1. rhombohedral WVCO (R3m): GGA-PBEsol lowest zone-centre optic mode frequency (negative when imaginary) 186.4 cm-1
2. tetragonal BiTlCs2F6 (I4/m): r²SCAN+rVV10 mass per unit volume 5.89 g/cc, cohesive energy Ec 3.83 eV/atom
3. Sr2PbSe3 (I4/mmm): r²SCAN+rVV10 E_form -1.81 eV/atom
4. MgCu4Sn-type Ni4MgLa, (100)-oriented surface, spin-unpolarized: GGA-PBE workfunction 3.78 eV
5. monoclinic TiNa3Cl6 (P2_1/c): r²SCAN+U+rVV10 (remark: the magnetic order is undecided) total magnetic moment per atom 0.10 Bohr magnetons per atom
6. monoclinic Hg2Ba3Sb4 (C2/m): r²SCAN+rVV10 total magnetic moment per atom 0.00 Bohr magnetons per atom
7. ScPd3H (Pm-3m): GGA-PBEsol electron-phonon-coupling-weighted log-average phonon energy 15.2 meV, twice the first moment of the Eliashberg function α²F(ω) 59 meV²
8. cristobalite-type BPO4 (I-4), pressure: 4.5 GPa: GGA-PBEsol (remark: doubtful) harmonic mean of the directional hole effective masses 2.121 m₀
9. NaAuSb (Pnma): PBE0 E_form -0.36 eV/atom
10. hexagonal Zn3KCs2As3 (P6_3/mcm): r²SCAN+rVV10 mass per unit volume 4.63 g/cc, formation energy with respect to competing phases 21 meV atom⁻¹, cohesive energy Ec 2.42 eV/atom
11. MoSeS (C2/m), sheet, 2 layers: r²SCAN+D3(BJ) cleavage energy 0.45 J m⁻²
12. CdMn3S4 (Cmmm): r²SCAN total magnetic moment per atom 0.00 Bohr magnetons per atom
13. orthorhombic Cd3Cs2S4 (Ibam), start: r²SCAN: GW (G₀W₀@r²SCAN) calculated VBM–CBM gap 3.54 eV
14. cubic Co4P6N12S (I-43m), (211)-oriented surface: r²SCAN (remark: may be polar) E_surf 1.88 J m⁻²
15. hexagonal ZnCaSi (P6_3/mmc): r²SCAN mass per unit volume 3.51 g/cc, formation energy with respect to competing phases -55 meV atom⁻¹, cohesive energy Ec 3.27 eV/atom, D(EF) 0.14 per eV per atom
16. GeO2 (I4132): GGA-PBE total magnetic moment per atom 0.00 Bohr magnetons per atom
17. tetragonal SrLiH2Br (P4/nmm): GGA-PBEsol mass per unit volume 3.22 g/cc
18. monoclinic CoF3 (C2/m): r²SCAN+U mass per unit volume 2.90 g/cc [measured: CoF3 (hexagonal, R-3c): density = 3.88 g/cm³]
19. monoclinic CaSi2B2O8 (P2_1/c): r²SCAN mass per unit volume 2.98 g/cc, cohesive energy Ec 6.56 eV/atom [measured: CaSi2B2O8 (danburite, Pnma): density = 2.99 g/cm³ (single crystal, 298 K)]
20. monoclinic PbLiOCl (C2/m): the Bethe-Salpeter equation (on r²SCAN's bands) BSE binding energy of the lowest singlet exciton 0.570 eV, energy of the first bright exciton relative to the lowest singlet exciton 369 meV, singlet–triplet exchange splitting of the lowest exciton 299.5 meV
21. trigonal Lu3CN (P3m1): HSE06 cell volume per atom 17.9 A^3/atom
22. MnMoO4 (I-4): r²SCAN+U+rVV10 mass per unit volume 2.19 g/cc [measured: MnMoO4 (α, C2/m): density = 4.05 g/cm³ (297 K, pycnometry)]
23. Mo2CAl (P-6m2), on the lattice of Mo2CSi: GGA-PBEsol resistivity ρ at 300 K 27.2 μΩ-cm
24. trigonal VTaC (P3m1): GGA-PBE (remark: without LO-TO splitting) highest Γ-point phonon frequency 646 cm-1
25. cubic VNiCs2I6 (Fm-3m): r²SCAN+U me* 1.31 m₀
26. Tl3AgCr4O14 (C2/c): r²SCAN+rVV10 cell volume per atom 15.1 A^3/atom
27. monoclinic NbTaNF7 (P2_1): r²SCAN+D4 calculated VBM–CBM gap 2.22 eV
28. hexagonal ThK2F6 (P-62m): r²SCAN mass per unit volume 4.95 g/cc, formation energy with respect to competing phases -28 meV atom⁻¹, cohesive energy Ec 5.31 eV/atom [measured: density = 4910 kg/m³ (hexagonal)]
29. monoclinic MoZn2O4Br2 (C2): r²SCAN+D4 mass per unit volume 3.68 g/cc, formation energy with respect to competing phases 55 meV atom⁻¹
30. rhombohedral NdTeI (R-3m): GGA-PBE (remark: 4f moments left out) total magnetic moment per atom 0.00 Bohr magnetons per atom
31. trigonal InAl2N3 (P-3m1): PET-MAD-S 1.6 (machine-learned potential) average lattice thermal conductivity at 300 K 10.94 W/(m·K), lattice thermal conductivity κ⊥ (normal to c) at 300 K 11.14 W/(m·K), c-axis phonon thermal conductivity κph at T = 300 K 10.53 W/(m·K), isotopically pure lattice thermal conductivity κ_pure at 300 K, averaged over x, y and z 10.95 W/(m·K)
32. tetragonal rutile SnO2, (100)-oriented surface, 4.8-Å-thick slab: RPBE surface electron affinity χ 6.30 eV [measured: SnO2 (P42/mnm): surface electron affinity = 4.45 eV]